1. Nb2TiC3 (C2/m): r²SCAN with the coupling to phonons r2SCAN Sommerfeld coefficient 7.55 mJ/(mol K²)
2. Cu3Au-type InZr3: r²SCAN with the coupling to phonons r2SCAN Sommerfeld coefficient 8.92 mJ/(mol K²)
3. B2 ZnCu: r²SCAN with the coupling to phonons r2SCAN Sommerfeld coefficient 1.44 mJ/(mol K²)
4. CuPt2Ca2 (Immm): r²SCAN with the coupling to phonons r2SCAN Sommerfeld coefficient 4.74 mJ/(mol K²)
5. Cu4Ba3Sb4 (C2/m): r²SCAN with the coupling to phonons r2SCAN Sommerfeld coefficient 5.37 mJ/(mol K²)
6. LiLaMg2 (F-43m): r²SCAN with the coupling to phonons r2SCAN Sommerfeld coefficient 3.20 mJ/(mol K²)
7. Ti8C4N3 (C2/m): r²SCAN with the coupling to phonons r2SCAN Sommerfeld coefficient 13.61 mJ/(mol K²)